First-principles data

Within PET-OMat-S+D3(BJ) (machine-learned potential), a sheet of PbSn₃O₄ (space group #38) (2 ML) is found to have a cleavage energy of 0.55 J/m2.
Within PBE+D3(BJ), a sheet of NbWS₄ (space group #8) (2 ML) is found to have a cleavage energy of 0.65 J/m2.